Computed values

Task: estimate the DFT (r2SCAN) result for KGeCl3 (R3c).
Answer: unit cell volume (hexagonal axes) 951.3 Å³, number of atoms in the cell 30 and volume per atom 31.71 Å³

Task: estimate the rev-vdW-DF2 result for ordered Sn0.5Ge0.5Se0.25S0.75 (Pm).
Answer: unit cell volume (16 atoms) 375.0 Å³

Q: What does DFT (r2SCAN) give for CoPd3Pt4 (I4/mmm)?
A: The unit cell volume (16 atoms) is 236.2 Å³.

Q: What does hybrid DFT (HSE06) give for WGa8 (I4/mmm)?
A: The unit cell volume is 300.6 Å³, the number of atoms in the cell is 18 and the volume per atom is 16.70 Å³.

Q: What does SOGGA give for Y2NiZn (Fm-3m)?
A: The unit cell volume (Z = 4) is 319.3 Å³.

Q: What does DFT (PBEsol) give for Ba2MgCu (R3m)?
A: The unit cell volume (hexagonal axes) is 469.3 Å³, the number of formula units Z is 3 and the volume per atom is 39.11 Å³.

Q: What does r2SCAN+D3(BJ) give for VP2O6F2 (P-3)?
A: The unit cell volume is 136.5 Å³ and the number of atoms in the cell is 11.

Q: What does r2SCAN+rVV10 give for CsPaTe2 (R-3m)?
A: The unit cell volume (hexagonal axes) is 468.7 Å³, the number of formula units Z is 3 and the volume per atom is 39.06 Å³.

Q: What does DFT (r2SCAN) give for CaTiF6 (Fm-3m)?
A: The unit cell volume (32 atoms) is 559.8 Å³.

Task: estimate the DFT (PBEsol) result for Lu3HfN4 (Cmmm).
Answer: unit cell volume (16 atoms) 199.8 Å³

Task: estimate the DFT (r2SCAN) result for Rb2NaGdCl6 (P21/c).
Answer: unit cell volume (Z = 2) 602.2 Å³

Task: estimate the DFT (r2SCAN) result for La4NiSnSb3 (Immm).
Answer: unit cell volume 1147 Å³ and number of atoms in the cell 36

Q: What does DFT (PBEsol) give for LaNi4Si (Cmmm)?
A: The unit cell volume is 166.3 Å³ and the number of formula units Z is 2.

Task: estimate the PET-OMat-S (machine-learned potential) result for Sn2Se3 (C2/c).
Answer: unit cell volume 583.1 Å³, number of formula units Z 4 and volume per atom 29.16 Å³

Q: What does DFT (r2SCAN) give for TaOsRh2 (P4/mmm)?
A: The unit cell volume is 58.53 Å³ and the number of atoms in the cell is 4.

Q: What does DFT (r2SCAN) give for Fe2CoB2 (P4/mbm)?
A: The unit cell volume is 86.70 Å³ and the number of formula units Z is 2.